Simulation summary

With r2SCAN, we obtain for ZnMoN2 in P63mc, #186 a W_adh with Cu(111) (DFT, r²SCAN) of 1.66 J/m^2, an interfacial energy with Cu(111) (r2SCAN) of 2.46 J/m^2 and a ratio of work of adhesion to work of cohesion for the interface with Cu(111) (DFT-r2SCAN) of 0.53.